DFT results

Cu5Zn2Sc2S8 [Pm] was studied in r2SCAN, where its net magnetization equals 0.0 μB per atom.

BaCdS2 [Pnma] was studied in HSE06+D3, where its net magnetization equals 0.0 μB per atom.

Within r2SCAN+D4, POF3 [Pnma] is found to have a net magnetization of 0.0 μB per atom.

Within HSEsol, orthorhombic Cs2Te5 [Cmcm] is found to have a net magnetization of 0.0 μB per atom.

cubic YRe2 [Fd-3m] was studied in PBE, where its net magnetization equals 0.0 μB per atom.

monoclinic MnCrWO6 [C2] was studied in r2SCAN+U, where its net magnetization equals 0.0 μB per atom.

tetragonal LiGaH4 (lithium tetrahydrogallate) [I41/amd] was studied in r2SCAN+rVV10, where its net magnetization equals 0.0 μB per atom.

Within r2SCAN+rVV10, Na3GdBr6 [P21/c] (remark: the magnetic order is undecided) is found to have a net magnetization of 0.7 μB per atom.

Within PBE, tetragonal CaPt3B [P4mm] is found to have a net magnetization of 0.0 μB per atom.

Within r2SCAN, hexagonal Zr5ZnSb3 [P63/mcm] is found to have a net magnetization of 0.0 μB per atom.

monoclinic TlInF2 [P21/m] was studied in r2SCAN+rVV10, where its net magnetization equals 0.0 μB per atom.

The (110) surface of face-centered cubic cobalt metal (d_slab = 6.2 Å) was studied in PBE, where its net magnetization equals 1.7 μB per atom.